First-principles data

Formula  Space group  Functional  Remark  Total magnetic moment [μB/formula unit]
orthorhombic ScSbF6  #40  r2SCAN+rVV10  -  0.00
orthorhombic KNaCd2P2  #58  DFT-r2SCAN  -  0.00
Ca6CoCr5O24  I-4m2  r2SCAN+U  the magnetic order is undecided  1.00
hexagonal Zr2N2Po  #194  r2SCAN+rVV10  -  0.00
trigonal Pd2B  #164  DFT-r2SCAN  -  0.00
Y2IrO5  C2/m  DFT-r2SCAN  -  0.00
Cu3VTe4  I-4c2  DFT-r2SCAN  -  0.00
Ho6Ni13Ga3  Cmcm  DFT-r2SCAN  4f moments left out; the magnetic order is undecided  0.55
trigonal In2GeTe4  #143  r2SCAN+rVV10  -  0.00
monoclinic Co6C9H14Se6  #8  DFT-r2SCAN  -  0.00
PaPO  P4/nmm  DFT-r2SCAN  -  0.00
trigonal CsCr3O8  #164  DFT-HSE06  -  0.00
monoclinic Hf5O2N5  #12  DFT-r2SCAN  -  0.00
orthorhombic MnFe2  #65  DFT (LDA)  another spin order may be lower  4.9
monoclinic BaAgMgF6  #12  DFT-r2SCAN  -  0.00
trigonal NaCaNi  #164  DFT-r2SCAN  -  0.17
tetragonal Fe4Ir  #87  r2SCAN-L  -  10.90
trigonal Rb3U2PuO9  #156  r2SCAN+U  -  0.00
Sc3RhZn2  P-3m1  DFT-r2SCAN  -  0.00
orthorhombic NaAg2CuCl5  #36  r2SCAN+U+rVV10  -  1.00
ScWO4  Cmmm  r2SCAN+U  -  0.00
cubic FeCo2Zn  #225  DFT-r2SCAN  -  5.55
monoclinic CaBi7Cu7TcO8Se8  #6  DFT-r2SCAN  -  0.00
monoclinic NiFe  #12  DFT-PBE  -  3.23
orthorhombic Gd2Cd3Bi4  #64  PBE+U  another spin order may be lower  14.70
AuCrTe2  R-3m  DFT-PBEsol  other calculations of this phase find no net moment  2.99
hexagonal PrNiSb  #194  DFT-r2SCAN  4f moments left out  0.00
V5Se8  C2/m  revTPSS  the magnetic order is undecided  2.02
rhombohedral yttrium tungstate (Y2W3O12)  #155  DFT-r2SCAN  -  0.00
trigonal Cd2I3  #164  r2SCAN+rVV10  -  0.00
triclinic Sn8Ge15ReO48  #1  DFT-r2SCAN  the magnetic order is undecided  1.10
MoCrB4  R3m  DFT-r2SCAN  -  0.00